## chalcopyrite CdSnAs2
DFT (r2SCAN) results
unit cell volume (16 atoms): 454.4 Å³